Compound & Space group & Case & Theory & Volume [Å³/atom] \\
\hline
Cu2SnTe3 & Imm2, orthorhombic & +1.5% biaxial strain in the (010) plane & SevenNet-l3i5 (machine-learned potential) & 29.8 \\
ordered Mg0.75Cd0.25O & P3m1, trigonal & - & PBEsol & 12.9 \\
Lu6O3N2 & C2/m, monoclinic & +1.5% biaxial strain in the (100) plane & PBEsol & 14.2 \\
Mg4MnPd5 & P4/mmm & - & r2SCAN & 15.5 \\
Sr4FePtO8 & Cmmm, orthorhombic & - & HSE06 & 13.5 \\
NbTa4Mo & P3m1, trigonal & - & rMS-RPBEl & 17.4 \\
LuYO3 & P63cm & - & r2SCAN & 14.4 \\
Zr7O11N2 & P1, triclinic & - & r2SCAN & 11.8 \\